First-principles data

Sr2MgUO6 (space group P21/c), Sr vacancy by r2SCAN with HSE06 band edges => unpaired-electron count n_unp at a net charge of +3 1, unpaired-electron count n_unp at a net charge of +2 0.00, unpaired-electron count n_unp at a net charge of +1 1, unpaired-electron count n_unp at a net charge of -1 1, unpaired-electron count n_unp at a net charge of -2 0.00
CoP4O11 (space group P21/c) by r2SCAN+U => main component V_zz of the EFG tensor at Co 9.36 ×10²¹ V/m², EFG asymmetry parameter η at the Co site 0.28, magnitude of the Co quadrupole coupling constant 95.1 MHz, highest nuclear quadrupole resonance frequency of cobalt 20.2 MHz
TiFe₂Ge (space group P4/mmm, tetragonal) by r2SCAN => average interband ε₂ between 800 and 2500 nm 38
Rh3Bi2Se2 (space group C2/m), Bi and Rh on each other's sites, charge: 0 by r2SCAN (remark: ends as another defect, in which an exchanged atom lies far from the site that it was given) => close anti-site pair energy 2.91 eV